Simulation summary

Q: What does r2SCAN+SOC give for holes in Th3N4 (R-3m)?
A: The thermopower at 300 K for a doping level of 1e+18 cm⁻³ is 630 μV/K, the thermopower at 300 K for a doping level of 1e+19 cm⁻³ is 431 μV/K, the thermopower at 300 K for a doping level of 1e+20 cm⁻³ is 233 μV/K and the thermopower at 300 K for a doping level of 1e+21 cm⁻³ is 57 μV/K.

Task: estimate the r2SCAN+SOC result for conduction electrons in NaZnSiO3(OH) (P2_12_12_1).
Answer: thermopower at 300 K for a doping level of 1e+18 cm⁻³ -392 μV/K, thermopower at 300 K for a doping level of 1e+19 cm⁻³ -202 μV/K and thermopower at 300 K for a doping level of 1e+20 cm⁻³ -63 μV/K

Q: What does r2SCAN+SOC give for holes in thortveitite-type Ca2As2O7 (C2/m)?
A: The thermopower at 300 K for a doping level of 1e+18 cm⁻³ is 719 μV/K, the thermopower at 300 K for a doping level of 1e+19 cm⁻³ is 521 μV/K, the thermopower at 300 K for a doping level of 1e+20 cm⁻³ is 325 μV/K and the thermopower at 300 K for a doping level of 1e+21 cm⁻³ is 146 μV/K.

Task: estimate the HSE06+SOC result for valence-band holes in ordered GeTe0.8Se0.2 (C2/m).
Answer: thermopower at 300 K for a doping level of 1e+20 cm⁻³ 76 μV/K

Task: estimate the HSE06+SOC result for valence-band holes in C3H8CaNO7P (P2_1) (remark: The holes are so heavy that they may hop rather than move in bands, which the calculation assumes).
Answer: thermopower at 300 K for a doping level of 1e+18 cm⁻³ 752 μV/K, thermopower at 300 K for a doping level of 1e+19 cm⁻³ 553 μV/K, thermopower at 300 K for a doping level of 1e+20 cm⁻³ 354 μV/K and thermopower at 300 K for a doping level of 1e+21 cm⁻³ 155 μV/K

Task: estimate the HSE06+SOC result for holes in 2H-MoSe2 (P63/mmc).
Answer: thermopower at 300 K for a doping level of 1e+18 cm⁻³ 468 μV/K, thermopower at 300 K for a doping level of 1e+19 cm⁻³ 273 μV/K, thermopower at 300 K for a doping level of 1e+20 cm⁻³ 113 μV/K and thermopower at 300 K for a doping level of 1e+21 cm⁻³ 44 μV/K

Task: estimate the HSE06+SOC result for conduction electrons in AgBO2 (Cc).
Answer: thermopower at 300 K for a doping level of 1e+18 cm⁻³ -474 μV/K, thermopower at 300 K for a doping level of 1e+19 cm⁻³ -279 μV/K, thermopower at 300 K for a doping level of 1e+20 cm⁻³ -109 μV/K and thermopower at 300 K for a doping level of 1e+21 cm⁻³ -26 μV/K

Q: What does HSE06+SOC give for electrons in Cd2Os(CN)6 (P-31m)?
A: The thermopower at 300 K for a doping level of 1e+18 cm⁻³ is -444 μV/K, the thermopower at 300 K for a doping level of 1e+19 cm⁻³ is -251 μV/K, the thermopower at 300 K for a doping level of 1e+20 cm⁻³ is -94 μV/K and the thermopower at 300 K for a doping level of 1e+21 cm⁻³ is -69 μV/K.

Task: estimate the HSE06+SOC result for holes in Ba3Sc2TeO9 (P63mc).
Answer: thermopower at 300 K for a doping level of 1e+18 cm⁻³ 603 μV/K, thermopower at 300 K for a doping level of 1e+19 cm⁻³ 407 μV/K, thermopower at 300 K for a doping level of 1e+20 cm⁻³ 230 μV/K and thermopower at 300 K for a doping level of 1e+21 cm⁻³ 120 μV/K

Task: estimate the HSE06+SOC result for valence-band holes in Ba2La2O5 (Pnma).
Answer: thermopower at 300 K for a doping level of 1e+18 cm⁻³ 638 μV/K, thermopower at 300 K for a doping level of 1e+19 cm⁻³ 442 μV/K, thermopower at 300 K for a doping level of 1e+20 cm⁻³ 259 μV/K and thermopower at 300 K for a doping level of 1e+21 cm⁻³ 122 μV/K

Task: estimate the r2SCAN+SOC result for valence-band holes in ordered Mg0.5Zn0.5Se (R3m).
Answer: thermopower at 300 K for a doping level of 1e+18 cm⁻³ 526 μV/K, thermopower at 300 K for a doping level of 1e+19 cm⁻³ 333 μV/K, thermopower at 300 K for a doping level of 1e+20 cm⁻³ 165 μV/K and thermopower at 300 K for a doping level of 1e+21 cm⁻³ 55 μV/K

Task: estimate the HSE06+SOC result for holes in Zn(NH3)2Se4 (P21).
Answer: thermopower at 300 K for a doping level of 1e+18 cm⁻³ 605 μV/K, thermopower at 300 K for a doping level of 1e+19 cm⁻³ 408 μV/K, thermopower at 300 K for a doping level of 1e+20 cm⁻³ 223 μV/K and thermopower at 300 K for a doping level of 1e+21 cm⁻³ 80 μV/K

Task: estimate the HSE06+SOC result for conduction electrons in Ba2AgBi (Fm-3m).
Answer: thermopower at 300 K for a doping level of 1e+18 cm⁻³ -398 μV/K, thermopower at 300 K for a doping level of 1e+19 cm⁻³ -268 μV/K, thermopower at 300 K for a doping level of 1e+20 cm⁻³ -104 μV/K and thermopower at 300 K for a doping level of 1e+21 cm⁻³ -24 μV/K

Q: What does r2SCAN+SOC give for conduction electrons in SrPtGe3 (I4mm) (remark: The undoped crystal's own electrons and holes change the coefficient by 10 μV/K or more up to 10²¹ per cm³ at 300 K, up to 10²¹ at 600 K and up to 10²¹ at 900 K, and the second set's often at heavier doping and lower temperature too. Those values hang on the overlap, and on giving electrons and holes the same relaxation time. HSE06 gives these bands no gap)?
A: The thermopower at 300 K for a doping level of 1e+18 cm⁻³ is -3 μV/K, the thermopower at 300 K for a doping level of 1e+19 cm⁻³ is -3 μV/K, the thermopower at 300 K for a doping level of 1e+20 cm⁻³ is -3 μV/K and the thermopower at 300 K for a doping level of 1e+21 cm⁻³ is -5 μV/K.

Task: estimate the HSE06+SOC result for holes in Ba2SnTe3 (C2/c).
Answer: thermopower at 300 K for a doping level of 1e+18 cm⁻³ 677 μV/K, thermopower at 300 K for a doping level of 1e+19 cm⁻³ 479 μV/K, thermopower at 300 K for a doping level of 1e+20 cm⁻³ 284 μV/K and thermopower at 300 K for a doping level of 1e+21 cm⁻³ 106 μV/K

Q: What does HSE06+SOC give for electrons in Ba2LaInO5 (Cmc21)?
A: The thermopower at 300 K for a doping level of 1e+18 cm⁻³ is -379 μV/K, the thermopower at 300 K for a doping level of 1e+19 cm⁻³ is -191 μV/K and the thermopower at 300 K for a doping level of 1e+20 cm⁻³ is -58 μV/K.

Q: What does r2SCAN+SOC give for valence-band holes in ZnGeAsP (Cc)?
A: The thermopower at 300 K for a doping level of 1e+18 cm⁻³ is 402 μV/K, the thermopower at 300 K for a doping level of 1e+19 cm⁻³ is 233 μV/K, the thermopower at 300 K for a doping level of 1e+20 cm⁻³ is 116 μV/K and the thermopower at 300 K for a doping level of 1e+21 cm⁻³ is 41 μV/K.

Q: What does r2SCAN+SOC give for conduction electrons in LiNbO3-type ZnGeO3?
A: The thermopower at 300 K for a doping level of 1e+18 cm⁻³ is -319 μV/K, the thermopower at 300 K for a doping level of 1e+19 cm⁻³ is -140 μV/K and the thermopower at 300 K for a doping level of 1e+20 cm⁻³ is -38 μV/K.

Task: estimate the r2SCAN+SOC result for valence-band holes in HoScO3 (Pnma).
Answer: thermopower at 300 K for a doping level of 1e+18 cm⁻³ 579 μV/K, thermopower at 300 K for a doping level of 1e+19 cm⁻³ 382 μV/K, thermopower at 300 K for a doping level of 1e+20 cm⁻³ 199 μV/K and thermopower at 300 K for a doping level of 1e+21 cm⁻³ 86 μV/K

Task: estimate the HSE06+SOC result for conduction electrons in beta-Ag3VO4.
Answer: thermopower at 300 K for a doping level of 1e+18 cm⁻³ -444 μV/K, thermopower at 300 K for a doping level of 1e+19 cm⁻³ -250 μV/K and thermopower at 300 K for a doping level of 1e+20 cm⁻³ -90 μV/K

Task: estimate the HSE06+SOC result for electrons in SrY2S4 (Pnma).
Answer: thermopower at 300 K for a doping level of 1e+18 cm⁻³ -428 μV/K, thermopower at 300 K for a doping level of 1e+19 cm⁻³ -236 μV/K and thermopower at 300 K for a doping level of 1e+20 cm⁻³ -83 μV/K

Q: What does HSE06+SOC give for valence-band holes in ordered Hf0.25Zr0.75O2 (P1)?
A: The thermopower at 300 K for a doping level of 1e+18 cm⁻³ is 614 μV/K, the thermopower at 300 K for a doping level of 1e+19 cm⁻³ is 417 μV/K, the thermopower at 300 K for a doping level of 1e+20 cm⁻³ is 231 μV/K and the thermopower at 300 K for a doping level of 1e+21 cm⁻³ is 109 μV/K.

Q: What does r2SCAN+SOC give for conduction electrons in AgMgInF6 (P4_2nm)?
A: The thermopower at 300 K for a doping level of 1e+18 cm⁻³ is -410 μV/K, the thermopower at 300 K for a doping level of 1e+19 cm⁻³ is -218 μV/K and the thermopower at 300 K for a doping level of 1e+20 cm⁻³ is -71 μV/K.

Q: What does HSE06+SOC give for valence-band holes in TaTe4 (P4/mcc)?
A: The thermopower at 300 K for a doping level of 1e+18 cm⁻³ is -4 μV/K, the thermopower at 300 K for a doping level of 1e+19 cm⁻³ is -4 μV/K, the thermopower at 300 K for a doping level of 1e+20 cm⁻³ is -4 μV/K and the thermopower at 300 K for a doping level of 1e+21 cm⁻³ is -5 μV/K.

Q: What does r2SCAN+SOC give for electrons in Ba3GeO5 (P-43m)?
A: The thermopower at 300 K for a doping level of 1e+18 cm⁻³ is -381 μV/K, the thermopower at 300 K for a doping level of 1e+19 cm⁻³ is -193 μV/K and the thermopower at 300 K for a doping level of 1e+20 cm⁻³ is -58 μV/K.

Task: estimate the HSE06+SOC result for valence-band holes in C8H8Cl2N4Zn (Ccce).
Answer: thermopower at 300 K for a doping level of 1e+18 cm⁻³ 629 μV/K, thermopower at 300 K for a doping level of 1e+19 cm⁻³ 431 μV/K, thermopower at 300 K for a doping level of 1e+20 cm⁻³ 240 μV/K and thermopower at 300 K for a doping level of 1e+21 cm⁻³ 86 μV/K

Task: estimate the r2SCAN+SOC result for valence-band holes in alpha-Ce(SO4)2·4H2O (remark: The undoped crystal's own electrons and holes change the coefficient by 10 μV/K or more up to 10¹⁸ per cm³ at 900 K, and the second set's often at heavier doping and lower temperature too. Those values hang on the gap, and on giving electrons and holes the same relaxation time. r2SCAN usually makes a gap too narrow. HSE06 gives these bands a gap of 2.56 eV; The holes are so heavy that they may hop rather than move in bands, which the calculation assumes).
Answer: thermopower at 300 K for a doping level of 1e+18 cm⁻³ 768 μV/K, thermopower at 300 K for a doping level of 1e+19 cm⁻³ 570 μV/K, thermopower at 300 K for a doping level of 1e+20 cm⁻³ 371 μV/K and thermopower at 300 K for a doping level of 1e+21 cm⁻³ 171 μV/K

Task: estimate the HSE06+SOC result for valence-band holes in SrSn4Te5 (Immm).
Answer: thermopower at 300 K for a doping level of 1e+18 cm⁻³ 258 μV/K, thermopower at 300 K for a doping level of 1e+19 cm⁻³ 116 μV/K, thermopower at 300 K for a doping level of 1e+20 cm⁻³ 92 μV/K and thermopower at 300 K for a doping level of 1e+21 cm⁻³ 26 μV/K

Task: estimate the HSE06+SOC result for conduction electrons in CaAg2SnS4 (I-42m).
Answer: thermopower at 300 K for a doping level of 1e+18 cm⁻³ -329 μV/K, thermopower at 300 K for a doping level of 1e+19 cm⁻³ -149 μV/K and thermopower at 300 K for a doping level of 1e+20 cm⁻³ -42 μV/K

Q: What does r2SCAN+SOC give for conduction electrons in Ca2Ir2Si (C2/c) (remark: The undoped crystal's own electrons and holes change the coefficient by 10 μV/K or more up to 10²¹ per cm³ at 300 K, up to 10²¹ at 600 K and up to 10²¹ at 900 K, and the second set's often at heavier doping and lower temperature too. Those values hang on the overlap, and on giving electrons and holes the same relaxation time. HSE06 gives these bands no gap)?
A: The thermopower at 300 K for a doping level of 1e+18 cm⁻³ is -9 μV/K, the thermopower at 300 K for a doping level of 1e+19 cm⁻³ is -9 μV/K, the thermopower at 300 K for a doping level of 1e+20 cm⁻³ is -9 μV/K and the thermopower at 300 K for a doping level of 1e+21 cm⁻³ is -6 μV/K.

Q: What does r2SCAN+SOC give for valence-band holes in ordered Sr3Sb0.5P1.5 (P2_1/m) (remark: The undoped crystal's own electrons and holes change the coefficient by 10 μV/K or more up to 10¹⁸ per cm³ at 900 K, and the second set's often at heavier doping and lower temperature too. Those values hang on the gap, and on giving electrons and holes the same relaxation time. r2SCAN usually makes a gap too narrow. HSE06 gives these bands a gap of 1.28 eV)?
A: The thermopower at 300 K for a doping level of 1e+18 cm⁻³ is 572 μV/K, the thermopower at 300 K for a doping level of 1e+19 cm⁻³ is 374 μV/K, the thermopower at 300 K for a doping level of 1e+20 cm⁻³ is 180 μV/K and the thermopower at 300 K for a doping level of 1e+21 cm⁻³ is 5 μV/K.

Task: estimate the HSE06+SOC result for conduction electrons in Sr2Ta2O7 (Fd-3m).
Answer: thermopower at 300 K for a doping level of 1e+18 cm⁻³ -538 μV/K, thermopower at 300 K for a doping level of 1e+19 cm⁻³ -343 μV/K, thermopower at 300 K for a doping level of 1e+20 cm⁻³ -166 μV/K and thermopower at 300 K for a doping level of 1e+21 cm⁻³ -66 μV/K